Computed values

Q: What does DFT-r2SCAN give for Sr3NiZn2Sb4 (P21/m)?
A: The highest magnetic moment on any atom is 0.34 Bohr magnetons, the net magnetization is 0.00 T, the absolute value of the spin polarization at E$_{F}$ is 0.00 % and the energy advantage of parallel spin alignment over the best alternative arrangement is -8 meV per magnetic atom.

Task: estimate the DFT-r2SCAN result for Cu$_{2}$AsO$_{5}$ (#63).
Answer: hull distance 113 meV atom⁻¹, E$_{coh}$ 3.97 eV atom⁻¹ and ρ 5.47 g/cm3

Task: estimate the DFT-HSE06 result for Na$_{5}$AgS$_{3}$ (#15).
Answer: calculated band gap 2.6 eV

Q: What does DFT-r2SCAN give for a neutral Ca vacancy in SrCa3Ag4 (Pmm2) (Ca-rich)?
A: The defect formation enthalpy ΔH$_{f}$ is 1.9 eV.